First-principles data

## ScAg5 (P-62m)
LDA results
DOS within ~0.2 eV of E_F: 0.503 states/eV per atom

## Cs2H3Rb (P-3m1, no. 164)
r²SCAN results
r2SCAN gap without SOC: 2.75 eV

## Ag2K2PuSe4 (C2/m, no. 12)
r2SCAN+rVV10 results
electric field gradient (EFG) V_zz at potassium nuclei: -0.57 ×10²¹ V/m²
asymmetry parameter of the electric field gradient at K: 0.07
K quadrupolar coupling constant C_Q (absolute value): 0.836 MHz
highest-frequency K NQR line: 0.419 MHz
electric field gradient (EFG) V_zz at silver nuclei: 0.70 ×10²¹ V/m²
asymmetry parameter of the electric field gradient at Ag: 0.77

## AgAu6Zn5 (Cmmm, no. 65)
r²SCAN results
CIELAB lightness L*: 86
a*: 8
b*: 3
CIE 1976 a,b chroma: 9

## BaCuS3 (P2_1, no. 4)
r2SCAN+rVV10 results
mean atoms-in-molecules (AIM) charge on Ba: 1.50 e
mean atoms-in-molecules (AIM) charge on Cu: 0.56 e
mean atoms-in-molecules (AIM) charge on S: -0.69 e

## Mg4V2O9 (P-3c1)
r2SCAN+SOC results
r2SCAN+SOC band gap: 2.31 eV

## HK2SbSn (P2_1/m, no. 11)
r2SCAN+rVV10 results
Bader volume averaged over K sites: 23.9 Å3
Bader volume averaged over Sn sites: 39.7 Å3
Bader volume averaged over Sb sites: 54.9 Å3
Bader volume averaged over H sites: 13.8 Å3

## Ir2Sn4Sr3 (C2/m, no. 12)
r²SCAN results
D(E_F) with spin-orbit interaction: 0.52 per eV per atom

## S2Sb2Te (R-3m, no. 166)
HSE06 results
calculated direct gap E_g^dir: 1.27 eV
calculated band gap with SOC: 1.09 eV
calculated direct band gap with SOC: 1.15 eV

## CaFe2O4-type BaHo2O4
r²SCAN results
mean atomic volume: 15.3 Å^3/atom

## Ti5VCo4 (P4/mmm)
r²SCAN results
saturation magnetization: 0.11 T
spin polarization ratio at the Fermi level: 46 %

## UO2Cl2 (Pnma), interstitial H
DD-RSH-CAM results
(1+/0) donor level above the valence band: 1.61 eV
(1+/0) donor level below the conduction band: 3.78 eV

## Br4I2Rb2Te (C2/m, no. 12)
r²SCAN results
average electron effective mass: 0.47 m0

## Li2V3O6 (P1)
r2SCAN+U results
m*_h (∥ [1−1−1]): 2.1 m0
hole effective mass m_h* at 21° from the (100) normal: 12 m0

## P-3m1 BaMg2Bi2(0001) on a Pnnm RuP2(101) substrate
r2SCAN+rVV10 with HSE06 band edges results
CBM of BaMg2Bi2 relative to RuP2: -0.03 eV

## zinc-blende GaAs (F-43m), on the r2SCAN structure
DD-r2SCANH with spin-orbit coupling results
calculated direct gap E_g^dir: 1.26 eV
observed: band gap 1.42 eV (zincblende, 298 K)

## C12H12Cl2GaN (P21)
r2SCAN+rVV10 results
Ga quadrupolar coupling constant C_Q (absolute value): 56.0 MHz
highest-frequency Ga NQR line: 28.7 MHz

## InAl4Sb5 (Imm2)
r2SCAN+SOC results
thermoelectric power of the undoped crystal parallel to the a axis at 900 K: -26 μV/K
intrinsic Seebeck coefficient along the b axis at 600 K: -376 μV/K
intrinsic Seebeck coefficient along the b axis at 900 K: -277 μV/K
undoped thermopower at 600 K with ∇T along c: -215 μV/K
undoped thermopower at 900 K with ∇T along c: -172 μV/K

## amorphous Zr83Ba17 oxide
r2SCAN+rVV10 results
remark: a learned potential made the glass
vibrational specific heat (harmonic, T = 100 K): 0.182 J/g·K
vibrational specific heat (harmonic, T = 150 K): 0.273 J/g·K
vibrational specific heat (harmonic, T = 200 K): 0.342 J/g·K
vibrational specific heat (harmonic, T = 250 K): 0.392 J/g·K
vibrational specific heat (harmonic, T = 300 K): 0.428 J/g·K
vibrational specific heat (harmonic, T = 400 K): 0.472 J/g·K

## RbK3Na2As2 (P3m1)
r2SCAN+rVV10 results
distance between the nearest sodium and arsenic atoms: 3.07 angstrom
shortest K–K bond length: 3.47 angstrom
distance between the nearest potassium and sodium atoms: 3.49 angstrom
distance between the nearest rubidium and potassium atoms: 3.51 angstrom

## C14H12N2Se4 (P-1, no. 2), at 2 GPa
HSE06+D3 results
mean atomic volume: 10.8 Å^3/atom

## Ir2Si3 (P6_3/mmc, no. 194)
r²SCAN results
mean atomic volume: 15.2 Å^3/atom

## AsN3NbTa3 (Cm, no. 8)
PET-OMAD-S (machine-learned potential) results
lowest q = 0 optical phonon frequency ν_opt (minus sign if imaginary): 112.1 1/cm

## AgNb3 (C2/m, no. 12), (001) face
r²SCAN results
workfunction: 4.04 eV